Computed values

Compound	Symmetry	Functional	Volume of the unit cell [Å³]	Number of formula units Z
CaNiSb	Pnma	DFT-PBE	251.8	4
W3Ge2Si4	Fmm2	DFT-PBEsol	500.0	4